Calculated properties

Q: What does r2SCAN+rVV10 give for La4Bi2AsTe [P2/m, no. 10]?
A: The C11 is 102 GPa, the C12 is 31.2 GPa, the C13 is 45.3 GPa, the C22 is 103 GPa, the C23 is 45.6 GPa and the C33 is 88.4 GPa.

Task: estimate the r2SCAN + SOC result for BaYAgTe3 [Cmcm, no. 63] (remark: The undoped crystal's own electrons and holes change the coefficient by 10 μV/K or more up to 10¹⁸ per cm³ at 900 K, and the second set's often at heavier doping and lower temperature too. Those values hang on the gap, and on giving electrons and holes the same relaxation time. r2SCAN usually makes a gap too narrow. HSE06 gives these bands a gap of 1.09 eV).
Answer: undoped electrical conductivity over relaxation time at 600 K 0.0011 ×10¹⁸ per Ω m s and undoped electrical conductivity over relaxation time at 900 K 0.030 ×10¹⁸ per Ω m s

Task: estimate the r2SCAN result for Si2SO3 [Cc, no. 9] (P1 order with 54% unlike pairs).
Answer: relative energy vs. the C2 ordering with 54% heteroatomic pairs -8.630 meV per atom

Q: What does r2SCAN+U give for FrMnFeF6 [Imma]?
A: The effective mass of electrons is 7.50 mₑ.

Task: estimate the r2SCAN+rVV10 result for the α-cristobalite-type SiO2(001)/Cd(0001) interface.
Answer: interfacial spacing d 1.63 Å

Q: What does r2SCAN+rVV10 give for La4P2TeS [P2/m, no. 10]?
A: The bulk modulus is 74 GPa.

Q: What does r2SCAN+rVV10 give for the 121Sb Mössbauer spectrum of SmSbTe [P4/nmm, no. 129]?
A: The δ(Sb) relative to InSb is -1.06 mm/s, the e²qQ for Sb is 19.25 mm/s, the V_zz(Sb) is -43.9 ×10²¹ V/m² and the electric field gradient asymmetry η at the antimony nucleus is 0.00.

Task: estimate the r2SCAN with HSE06 band edges result for carbon replacing gallium (CGa) in zinc-blende gallium(III) arsenide.
Answer: ZPL position for hole capture by a center of charge 0 0.86 eV, lattice relaxation energy for hole capture by the 0 charge state 0.13 eV, ⟨ħω⟩ (h⁺ capture, initial q = 0) 25 meV, lower limit of the Huang-Rhys parameter for hole capture at q = 0 5.3, classical NMP hole-capture barrier (initial charge state 0) 1.00 eV and emission peak energy for radiative hole capture in charge state 0 0.73 eV